Calculated properties

Within SG4, orthorhombic Pb$_2$SnS$_3$ (Immm, No. 71) is found to have a conventional cell volume (Z = 2) of 297.3 Å³ and a volume per atom of 24.78 Å³.
W2AlGaSe8 (Cm) was studied in r2SCAN, where its cell volume V equals 525.1 Å³ and its number of formula units Z equals 2.
Within PET-MAD-S 1.6 (machine-learned potential), rhombohedral HfTa$_2$Nb$_2$ (R$\bar{3}$m, No. 166) is found to have a conventional cell volume (hexagonal axes) of 283.2 Å³ and a number of atoms in the cell of 15.
tetragonal Fr$_2$AsOF$_5$ (I4mm, No. 107) was studied in HSE06, where its volume of the conventional unit cell equals 407.2 Å³, its number of atoms in the cell equals 18 and its volume per atom equals 22.62 Å³.
monoclinic RbCaVI$_2$Cl$_4$ (C2, No. 5) was studied in r2SCAN, where its volume of the conventional unit cell (Z = 2) equals 618.0 Å³.
Within r2SCAN+SOC, tetragonal Ti$_3$Zn$_2$In (P4/mmm, No. 123) is found to have a cell volume V of 98.62 Å³ and a number of formula units Z of 1.
tetragonal TiPtAu (P4/nmm, No. 129) was studied in PBEsol, where its volume of the unit cell (Z = 2) equals 95.10 Å³.
cubic LiZrRhGe (F$\bar{4}$3m, No. 216) was studied in HSE06, where its cell volume (16 atoms) equals 238.5 Å³.
orthorhombic AgCuAl (Imma, No. 74) was studied in PET-OMAD-S (machine-learned potential), where its unit cell volume (12 atoms) equals 171.9 Å³.
tetragonal Bi$_2$TaNb$_3$Ge$_4$Sb$_2$ (I4mm, No. 107) was studied in WC, where its unit cell volume equals 474.0 Å³ and its number of formula units Z equals 2.
Within PBEsol, tetragonal Sc$_5$Ag$_4$Cd (P4/mmm, No. 123) is found to have a unit cell volume of 197.3 Å³ and a number of formula units Z of 1.
Within PBEsol, orthorhombic HfSi$_3$CGe$_3$ (Pmm2, No. 25) is found to have a conventional cell volume (8 atoms) of 154.4 Å³ and a volume per atom of 19.30 Å³.